compound & symmetry & method & result \\
\hline
NaCl-type strontium monoxide & - & MACE-MPA-0+D3(BJ) (machine-learned potential) & volume of the conventional unit cell 136.8 Å³; number of formula units Z 4 \\
CoAl$_{2}$B$_{6}$ & R$\bar{3}$m & DFT (PBEsol) & cell volume V (hexagonal axes) 219.4 Å³; number of atoms in the cell 27 \\